DFT results

compound; symmetry; system; functional; remark; result
Pt5AuSi; P4/mmm; -; DFT-r2SCAN; -; "closest Pt–Si contact distance 2.44 angstrom; closest Pt–Au contact distance 2.77 angstrom"
Zn7Ru; Fm-3m, No. 225; +1% uniaxial deformation along [001]; PET-MAD-S 1.6 (machine-learned potential); -; "E_strained − E_unstrained 0.382 meV atom⁻¹; longitudinal stress in uniaxial tension (+) or compression (−) 0.824 GPa"
AgZrHf; P4/nmm, No. 129; (100) face, d_slab = 6.2 Å; DFT-HSE06; -; electronic density of states near the Fermi level (within about 0.2 eV) 0.685 states/eV per atom
PaTl2LiSe4; P2/m, No. 10; -; r2SCAN+rVV10 shifted to the HSE06 gap; -; "static index of refraction (electronic only) 2.78; electronic dielectric constant 7.70; optical constant n at 589 nm 3.11; long-wavelength birefringence 0.328; birefringence Δn at 589 nm 0.458; direct optical absorption onset E_onset at 1 μm⁻¹ 2.32 eV"
a-In18As6Te58Se18; -; -; r2SCAN with HSE06's shift; a learned potential made the glass; index of refraction (n) for 1550 nm light 4.143
LiPd6Si4; P-6m2; -; DFT-r2SCAN; -; "Re εr at 633 nm wavelength 0.54; ε2 at 633 nm 15"
ScAs; P63/mmc; -; DFT-r2SCAN; -; "intraband plasma frequency 2.02 eV; square root of the mean-square Fermi velocity 5.29 ×10⁵ m/s; ρλ 68.5 ×10⁻¹⁶ Ω m²; ħω_p,min 1.66 eV; max. plasma freq. 2.17 eV; resistivity × MFP along the best axis 59.6 ×10⁻¹⁶ Ω m²"
Y2SbS; R-3m, No. 166; -; r2SCAN+rVV10; -; "shear modulus of elasticity 49.7 GPa; modulus of elasticity in tension 123 GPa; Poisson coefficient 0.24; ρ 5.50 g/cc; bulk modulus under hydrostatic loading 79.5 GPa; elastic anisotropy index Aᵁ 1.1"
BiPd5Mg2; Pbam, No. 55; -; DFT-r2SCAN; -; D(EF) with spin-orbit interaction 0.41 per eV per atom
Sn4GaZn3Sr2; P-4m2, No. 115; -; DFT-r2SCAN; -; mean atomic volume 24.9 Å3/atom
ZnAgPO4; P21/c, No. 14; -; DFT-r2SCAN; -; "stiffness coefficient c44 25.7 GPa; stiffness coefficient c55 14.6 GPa; stiffness coefficient c66 14.1 GPa; stiffness coefficient c15 -2.2 GPa; stiffness coefficient c25 5.9 GPa; stiffness coefficient c35 4.9 GPa"
CrSrF4; C2/c, No. 15; -; r2SCAN+U; -; incompressibility 55 GPa
As2S5; C2/c, No. 15; temp. 300 K; r2SCAN+rVV10; -; κph ∥ c 2.1 W/m·K
CuCo; Pm-3m, No. 221; 10 GPa; DFT (LDA); -; "electronic density of states near the Fermi level (within about 0.2 eV) 0.827 states/eV per atom; mean carrier speed at the Fermi energy 3.353 10⁵ m/s; spin polarization P close to the Fermi level -72.28 %; maximum local spin moment 1.356 μB"
Pd8Au2Te; Immm; -; DFT-r2SCAN; -; formation energy from the elements -0.11 eV per atom
RbSbCl4; P21/c, No. 14; -; r2SCAN+rVV10; -; mean atomic volume 29.3 Å3/atom